Crystal & Space group & Functional & Shortest Ru–Cl distance [Å] & Shortest Rb–Cl distance [Å] \\
\hline
Cl$_5$Rb$_2$Ru & No. 123 & r²SCAN+rVV10 & 2.36 & 3.44 \\